{"formula": "Sr5Ge2N6", "sg": "C2/c", "case": "germanium-site vanadium", "xc": "r2SCAN with HSE06 band edges", "remark": "further charges may be stable", "emission bandwidth at room temperature for hole capture by a center of charge 0 [eV]": 0.55}
{"formula": "SrZr6O2F22", "sg": "P63mc", "case": "zirconium-site niobium (Nb_Zr), 6c site (0.17, 0.83, 0.38)", "xc": "r2SCAN with HSE06 band edges", "remark": "The perfect crystal gains by a distortion that a defect or a carrier set off in another calculation, so it is probably unstable at 0 K, and these numbers are for the undistorted form", "emission bandwidth at room temperature for hole capture by a center of charge 0 [eV]": 0.76}
{"formula": "Ag2GaBSe4", "sg": "I-4", "case": "gallium antisite on the silver site (Ga_Ag), 2a position with (x, y, z) = (0, 0, 0)", "xc": "r2SCAN with HSE06 band edges", "remark": "further charges may be stable", "emission bandwidth at room temperature for hole capture by a center of charge +1 [eV]": 0.36}
{"formula": "SrCa8As6", "sg": "R-3", "case": "arsenic-site carbon (C_As)", "xc": "r2SCAN+rVV10 with HSE06 band edges", "emission FWHM at room temperature for electron capture in charge state 0 [eV]": 0.35}
{"formula": "MgP2O6", "sg": "C2/c", "case": "magnesium-site lithium (Li_Mg), 4c site (0.25, 0.25, 0)", "xc": "r2SCAN with HSE06 band edges", "remark": "further charges may be stable", "emission FWHM at room temperature for electron capture in charge state 0 [eV]": 0.96}
{"formula": "ZrS3", "sg": "Cmcm", "case": "sulfur-site nitrogen (N_S), Wyckoff position 8g (0.2, 0.91, 0.25)", "xc": "r2SCAN+rVV10 with HSE06 band edges", "emission bandwidth at room temperature for hole capture by a center of charge -1 [eV]": 0.37}
{"formula": "La2Zr2O7", "sg": "C2/m", "case": "N on O's site, site 4i at 0.44 0 0.72", "xc": "r2SCAN with HSE06 band edges", "emission FWHM at room temperature for electron capture in charge state 0 [eV]": 0.69}
{"formula": "YSc3O6", "sg": "Ia-3", "case": "Sc vacancy", "xc": "r2SCAN with HSE06 band edges", "emission FWHM at room temperature for electron capture in charge state -2 [eV]": 0.68}